Calculated properties

## stannite Cu<sub>2</sub>HgSiTe<sub>4</sub> in I-42m
vdW-DF2 results
unit cell volume: 511.6 Å³
number of atoms in the cell: 16

## SrSb<sub>2</sub>SeF in I4/mmm
r2SCAN+rVV10 results
conventional cell volume (Z = 4): 502.4 Å³

## SbO(AsO<sub>4</sub>) in P2<sub>1</sub>2<sub>1</sub>2<sub>1</sub>
r²SCAN results
cell volume V (28 atoms): 398.7 Å³

## ZnIrF<sub>6</sub> in R-3
r²SCAN results
cell volume (hexagonal axes): 298.3 Å³
number of atoms in the cell: 24
volume per atom: 12.43 Å³